Calculated properties

Task: estimate the HSE06+TS result for ZrSiTe (#129) (scheme: MBD-FI, parts: layers).
Answer: exfoliation energy in HSE06+TS 49.1 meV/Å²